DFT results

tetragonal ZrSnS4 [#115] / PET-OMat-S (machine-learned potential) / cell volume V: 132.7 Å³ / number of atoms in the cell: 6
triclinic Na3VO2(HIO6)·5H2O [#2] / r2SCAN+rVV10 / volume of the conventional unit cell (Z = 2): 555.1 Å³
orthorhombic CsRhUSe3 [#63] / r2SCAN+rVV10 / unit cell volume: 659.0 Å³ / number of formula units Z: 4
MgSnN2 [P3m1] / DFT (PBEsol) / cell volume (4 atoms): 56.17 Å³
tetragonal AuInSe2 [#140] / PW91 / unit cell volume: 384.1 Å³ / number of atoms in the cell: 16
monoclinic Na2GaF5 [#12] / SevenNet-0+D3(BJ) (machine-learned potential) / volume of the conventional unit cell: 213.0 Å³ / number of atoms in the cell: 16
triclinic hexasodium disilicate [#2] / r2SCAN meta-GGA / unit cell volume (Z = 2): 369.3 Å³
MgCdSn2P4 [I-42m] / r2SCAN meta-GGA / unit cell volume: 402.6 Å³ / number of atoms in the cell: 16